First-principles data

- Mg₂Al₂Se₅ [#164]: rev-vdW-DF2 cell volume (9 atoms) 210.5 Å³